First-principles data

BiEu4I5 (No. 12) by r2SCAN+rVV10 shifted to the HSE06 gap => calculated absorption onset energy minus bandgap 0.05 eV, threshold energy for direct absorption of 10 per micrometer 2.66 eV, linear absorption coefficient (direct transitions, 589 nm) 8.5 per μm, theoretical maximum power conversion efficiency of a 0.5 μm thick solar cell from direct absorption 30.2 %